Computed values

Formula; Space group; Method; Result
iron trihydride; Pm3̄m; r2SCAN; "density ρ 5.16 g cm⁻³; signed distance to the hull of all other phases (positive above) 391 meV/atom; cohesive energy per atom 2.53 eV/atom; DOS at the Fermi level 0.30 per eV per atom"
GeMoZr; I4/mmm; r2SCAN; "density ρ 8.11 g cm⁻³; signed distance to the hull of all other phases (positive above) 36 meV/atom; cohesive energy per atom 5.68 eV/atom; DOS at the Fermi level 0.55 per eV per atom"
CLa₄Pb₂Y₂; I4/mmm; r2SCAN+rVV10; "density ρ 7.66 g cm⁻³; signed distance to the hull of all other phases (positive above) 52 meV/atom; cohesive energy per atom 4.95 eV/atom; DOS at the Fermi level 0.76 per eV per atom"
MgSnP2; Pna21; r2SCAN; "density ρ 3.40 g cm⁻³; signed distance to the hull of all other phases (positive above) -8 meV/atom; cohesive energy per atom 3.35 eV/atom"
Ge₂Li₄O₇Sr; Cc; r2SCAN; "density ρ 3.84 g cm⁻³; signed distance to the hull of all other phases (positive above) 28 meV/atom; cohesive energy per atom 4.83 eV/atom"
Br₃CdLi; P3m1; r2SCAN+D4; "density ρ 4.25 g cm⁻³; signed distance to the hull of all other phases (positive above) 44 meV/atom"
MnCoBe2; Fm-3m; r2SCAN; "density ρ 5.87 g cm⁻³; cohesive energy per atom 4.11 eV/atom; DOS at the Fermi level 0.39 per eV per atom"
C₄CaNiSc₂; Immm; r2SCAN; "density ρ 4.08 g cm⁻³; cohesive energy per atom 5.93 eV/atom; DOS at the Fermi level 0.40 per eV per atom"